Simulation summary

According to rev-vdW-DF2, RuCu$_{2}$O$_{5}$ [No. 107] (biaxial ε$_{∥}$ = -2.4%, (001) plane) (remark: doubtful) has a cell parameter along the c axis of 9.371 Å.